Computed values

* 4H-Ag (P63/mmc), started as P63/mmc: PBE+SOC (remark: doubtful) average band velocity magnitude at EF 13.70 10⁵ m/s